First-principles data

Li2AgBiCl6 (R3, No. 146) was studied in r2SCAN shifted to the HSE06 gap + spin-orbit coupling, where its direct absorption onset at α = 1 μm⁻¹ equals 3.63 eV, its theoretical absorption onset relative to the band gap equals 0.21 eV, its direct absorption onset at α = 10 μm⁻¹ equals 3.63 eV, its direct optical absorption coefficient α at λ = 589 nm equals 0.00 per μm and its limiting efficiency of a 0.5-micrometre-thick solar cell based on the direct absorption spectrum equals 0.7 %.
Ba3As2O6 (P-1, No. 2) was studied in r2SCAN shifted to the HSE06 gap, where its direct absorption onset at α = 1 μm⁻¹ equals 4.71 eV, its theoretical absorption onset relative to the band gap equals 0.12 eV, its direct absorption onset at α = 10 μm⁻¹ equals 5.09 eV, its direct optical absorption coefficient α at λ = 589 nm equals 0.00 per μm and its limiting efficiency of a 0.5-micrometre-thick solar cell based on the direct absorption spectrum equals 0.0 %.
Within r2SCAN shifted to the HSE06 gap, Fr2RbF3 (Immm) is found to have a direct absorption onset at α = 1 μm⁻¹ of 6.90 eV, a theoretical absorption onset relative to the band gap of 0.43 eV, a direct absorption onset at α = 10 μm⁻¹ of 7.95 eV, a direct optical absorption coefficient α at λ = 589 nm of 0.00 per μm and a limiting efficiency of a 0.5-micrometre-thick solar cell based on the direct absorption spectrum of 0.0 %.
La2H4Se (R-3m, No. 166) was studied in r2SCAN shifted to the HSE06 gap, where its direct absorption onset at α = 1 μm⁻¹ equals 3.28 eV, its theoretical absorption onset relative to the band gap equals 0.41 eV, its direct absorption onset at α = 10 μm⁻¹ equals 3.80 eV, its direct optical absorption coefficient α at λ = 589 nm equals 0.00 per μm and its limiting efficiency of a 0.5-micrometre-thick solar cell based on the direct absorption spectrum equals 2.7 %.
LiBiGe2O6 (C2/c, No. 15) was studied in r2SCAN shifted to the HSE06 gap, where its direct absorption onset at α = 1 μm⁻¹ equals 4.26 eV, its theoretical absorption onset relative to the band gap equals 0.17 eV, its direct absorption onset at α = 10 μm⁻¹ equals 4.83 eV, its direct optical absorption coefficient α at λ = 589 nm equals 0.00 per μm and its limiting efficiency of a 0.5-micrometre-thick solar cell based on the direct absorption spectrum equals 0.0 %.
Al7S10 (R32, No. 155) was studied in r2SCAN shifted to the HSE06 gap, where its direct absorption onset at α = 1 μm⁻¹ equals 3.85 eV, its theoretical absorption onset relative to the band gap equals 0.17 eV, its direct absorption onset at α = 10 μm⁻¹ equals 4.97 eV, its direct optical absorption coefficient α at λ = 589 nm equals 0.00 per μm and its limiting efficiency of a 0.5-micrometre-thick solar cell based on the direct absorption spectrum equals 0.2 %.
Within r2SCAN shifted to the HSE06 gap, Na2Ta2(P2O7)3 (P63/m, No. 176) is found to have a direct absorption onset at α = 1 μm⁻¹ of 5.49 eV, a theoretical absorption onset relative to the band gap of 0.27 eV, a direct absorption onset at α = 10 μm⁻¹ of 5.66 eV, a direct optical absorption coefficient α at λ = 589 nm of 0.00 per μm and a limiting efficiency of a 0.5-micrometre-thick solar cell based on the direct absorption spectrum of 0.0 %.
Within r2SCAN+rVV10 shifted to the HSE06 gap, KSrInCl6 (P-31c) is found to have a direct absorption onset at α = 1 μm⁻¹ of 5.35 eV, a theoretical absorption onset relative to the band gap of 0.05 eV, a direct absorption onset at α = 10 μm⁻¹ of 5.63 eV, a direct optical absorption coefficient α at λ = 589 nm of 0.00 per μm and a limiting efficiency of a 0.5-micrometre-thick solar cell based on the direct absorption spectrum of 0.0 %.
Within r2SCAN shifted to the HSE06 gap, NaH2PO4 (P21/c, No. 14) is found to have a direct absorption onset at α = 1 μm⁻¹ of 8.18 eV, a theoretical absorption onset relative to the band gap of 0.91 eV, a direct absorption onset at α = 10 μm⁻¹ of 9.04 eV, a direct optical absorption coefficient α at λ = 589 nm of 0.00 per μm and a limiting efficiency of a 0.5-micrometre-thick solar cell based on the direct absorption spectrum of 0.0 %.
Within r2SCAN shifted to the HSE06 gap, Sr2LaTaO6 (P21/c, No. 14) is found to have a direct absorption onset at α = 1 μm⁻¹ of 5.71 eV, a theoretical absorption onset relative to the band gap of 0.39 eV, a direct absorption onset at α = 10 μm⁻¹ of 5.96 eV, a direct optical absorption coefficient α at λ = 589 nm of 0.00 per μm and a limiting efficiency of a 0.5-micrometre-thick solar cell based on the direct absorption spectrum of 0.0 %.
Within r2SCAN shifted to the HSE06 gap, K2PbP2O7 (P-1) is found to have a direct absorption onset at α = 1 μm⁻¹ of 5.75 eV, a theoretical absorption onset relative to the band gap of 0.02 eV, a direct absorption onset at α = 10 μm⁻¹ of 5.98 eV, a direct optical absorption coefficient α at λ = 589 nm of 0.00 per μm and a limiting efficiency of a 0.5-micrometre-thick solar cell based on the direct absorption spectrum of 0.0 %.
Ba(AsF6)(BF4) (Pnma, No. 62) was studied in r2SCAN shifted to the HSE06 gap, where its direct absorption onset at α = 1 μm⁻¹ equals 8.91 eV, its theoretical absorption onset relative to the band gap equals 0.76 eV, its direct absorption onset at α = 10 μm⁻¹ equals 9.30 eV, its direct optical absorption coefficient α at λ = 589 nm equals 0.00 per μm and its limiting efficiency of a 0.5-micrometre-thick solar cell based on the direct absorption spectrum equals 0.0 %.